Calculated properties

Li7Fe2O9 (space group P1) / r2SCAN+U / cell volume V 147.8 Å³ / number of formula units Z 1